Task: estimate the r2SCAN result for PuOTe [P4/nmm].
Answer: cohesive energy 5.20 eV per atom, density of states at the Fermi level 0.20 per eV per atom, bare electronic specific heat coefficient γ 1.41 mJ/(mol K²), mass per unit volume 10.55 g/cm^3 and energy of formation including the spin-orbit interaction -2.428 eV per atom

Task: estimate the r2SCAN result for PuGeOSe2 [P21/m].
Answer: cohesive energy 4.67 eV per atom, density of states at the Fermi level 0.71 per eV per atom, bare electronic specific heat coefficient γ 8.40 mJ/(mol K²), mass per unit volume 8.11 g/cm^3 and energy of formation including the spin-orbit interaction -1.674 eV per atom

Task: estimate the r2SCAN result for Ti2Mn3Co [R-3m].
Answer: cohesive energy 4.15 eV per atom, density of states at the Fermi level 0.72 per eV per atom, bare electronic specific heat coefficient γ 10.20 mJ/(mol K²) and mass per unit volume 6.25 g/cm^3

Q: What does r2SCAN give for CuIn5 [I4/mcm]?
A: The cohesive energy is 2.63 eV per atom, the density of states at the Fermi level is 0.39 per eV per atom, the bare electronic specific heat coefficient γ is 5.52 mJ/(mol K²) and the mass per unit volume is 7.57 g/cm^3.

Task: estimate the r2SCAN result for In9GaSn2 [Pmmm].
Answer: cohesive energy 2.52 eV per atom, density of states at the Fermi level 0.41 per eV per atom, bare electronic specific heat coefficient γ 11.5 mJ/(mol K²), mass per unit volume 7.17 g/cm^3 and energy of formation including the spin-orbit interaction 0.059 eV per atom

Q: What does r2SCAN give for In2Sn [R-3m]?
A: The cohesive energy is 2.66 eV per atom, the density of states at the Fermi level is 0.39 per eV per atom, the bare electronic specific heat coefficient γ is 2.76 mJ/(mol K²), the mass per unit volume is 7.12 g/cm^3 and the energy of formation including the spin-orbit interaction is 0.029 eV per atom.

Q: What does r2SCAN give for ZnIn7 [Fm-3m]?
A: The cohesive energy is 2.22 eV per atom, the density of states at the Fermi level is 0.39 per eV per atom, the bare electronic specific heat coefficient γ is 7.36 mJ/(mol K²) and the mass per unit volume is 7.22 g/cm^3.

Q: What does r2SCAN give for ScHfZr6 [Amm2]?
A: The cohesive energy is 5.57 eV per atom, the density of states at the Fermi level is 0.65 per eV per atom, the bare electronic specific heat coefficient γ is 12.24 mJ/(mol K²), the mass per unit volume is 6.84 g/cm^3 and the energy of formation including the spin-orbit interaction is -0.002 eV per atom.

Q: What does r2SCAN give for In5SnBi [P4/mmm]?
A: The cohesive energy is 2.44 eV per atom, the density of states at the Fermi level is 0.47 per eV per atom, the bare electronic specific heat coefficient γ is 7.70 mJ/(mol K²), the mass per unit volume is 7.44 g/cm^3 and the energy of formation including the spin-orbit interaction is 0.063 eV per atom.

Q: What does r2SCAN give for Nb4InGeC2 [P-6m2]?
A: The cohesive energy is 6.46 eV per atom, the density of states at the Fermi level is 0.41 per eV per atom, the bare electronic specific heat coefficient γ is 7.68 mJ/(mol K²) and the mass per unit volume is 8.01 g/cm^3.

Q: What does r2SCAN give for PuAm2O6 [P-3m1]?
A: The cohesive energy is 6.02 eV per atom, the density of states at the Fermi level is 0.66 per eV per atom, the bare electronic specific heat coefficient γ is 13.95 mJ/(mol K²), the mass per unit volume is 11.71 g/cm^3 and the energy of formation including the spin-orbit interaction is -3.345 eV per atom.

Task: estimate the r2SCAN result for MoCr3Rh4 [I4/mmm].
Answer: cohesive energy 4.87 eV per atom, density of states at the Fermi level 0.81 per eV per atom, bare electronic specific heat coefficient γ 15.20 mJ/(mol K²) and mass per unit volume 9.96 g/cm^3